Simulation summary

crystal & space group & functional & result \\
\hline
Li5NCl2 & R-3m & PET-MAD-S 1.6 (machine-learned potential) & cell volume (hexagonal axes) 326.5 Å³; number of atoms in the cell 24 \\
Ru-Co-Au compound Ru$_{4}$Co$_{4}$Au & I4/mmm & HSEsol & cell volume 216.7 Å³; number of atoms in the cell 18; volume per atom 12.04 Å³ \\
Cu-Cd compound CuCd & Fd$\bar{3}$m & r²SCAN & cell volume 253.9 Å³; number of formula units Z 8 \\
La$_{3}$SbS$_{5}$Cl$_{2}$ & Cc & r²SCAN+rVV10 & cell volume 1113 Å³; number of formula units Z 4 \\
BiVSiO6 & Pc & r²SCAN+rVV10 & cell volume (Z = 8) 968.4 Å³ \\
titanium tin nitride (Ti$_{5}$Sn$_{2}$N$_{3}$) & R$\bar{3}$m & r²SCAN & cell volume (hexagonal axes, 30 atoms) 399.0 Å³ \\
strontium gold bismuth oxide (Sr$_{2}$AuBiO$_{6}$) & C2/m & HSE06 & cell volume (Z = 2) 302.7 Å³ \\
iron boride (Fe$_{7}$B$_{3}$) & P6$_{3}$mc & PBEsol & cell volume 180.4 Å³; number of formula units Z 2; volume per atom 9.020 Å³ \\
sodium scandium zirconium oxide (NaScZr$_{2}$O$_{6}$) & Pmm2 & SevenNet-l3i5 (machine-learned potential) & cell volume (10 atoms) 144.9 Å³ \\
Sc-Al-Rh compound ScAlRh$_{2}$ & Immm & SevenNet-l3i5 (machine-learned potential) & cell volume (8 atoms) 121.3 Å³; volume per atom 15.16 Å³ \\
B2 ScPt & - & revTPSS & cell volume 34.92 Å³; number of atoms in the cell 2 \\
C15 HfCr$_{2}$ & - & r²SCAN & cell volume 351.0 Å³; number of atoms in the cell 24 \\
CsAlGeO$_{4}$ & Imm2 & r²SCAN & cell volume (28 atoms) 483.0 Å³ \\
hafnium zirconium oxide (Hf$_{2}$ZrO$_{6}$) & Immm & SevenNet-0 (machine-learned potential) & cell volume (18 atoms) 198.9 Å³ \\
lithium manganese mercury oxide (Li$_{2}$Mn$_{2}$Hg$_{13}$O$_{3}$) & P2/m & r²SCAN & cell volume (40 atoms) 840.4 Å³ \\
GaAlB$_{2}$N$_{4}$ & Pm & PET-OMat-S (machine-learned potential) & cell volume (8 atoms) 68.64 Å³; volume per atom 8.580 Å³ \\